Calculated properties

With r²SCAN, we obtain for LaHfNbO6 (P-31c) an E_hull of 69 meV/atom, a cohesive energy (E_coh) of 7.23 eV atom⁻¹, a density of 6.53 g/cm^3 and a heat of formation with spin-orbit effects included of -3.480 eV atom⁻¹.

Calculations on K2HgSnI6 (R3) with r2SCAN+rVV10 yield a mean atomic volume of 44.5 Å³ per atom.

Calculations on La2Au3As3 (P6_3/mcm) with r2SCAN+rVV10 yield a real permittivity ε′ at 633 nm of 14 and an imaginary part of the relative permittivity at 633 nm of 23.

Calculations on ScFeGa2 (Pnma) with r²SCAN yield a Fermi-level density of states of 0.42 per eV per atom.